Task: estimate the HSE06 with spin-orbit coupling result for CuSbPoI$_2$ (P3m1).
Answer: fraction of the CBM spin texture along a single axis (HSE06) 50 %, CB-edge spin splitting Δ$_c$ from HSE06 157 meV, E$_g$ (HSE06+SOC) 0.21 eV, uniaxial share of the spin texture around the valence band maximum, calculated with HSE06 50 %, HSE06 spin splitting at the valence band maximum 295 meV and HSE06 conduction-band-edge Rashba constant 2.55 eV Å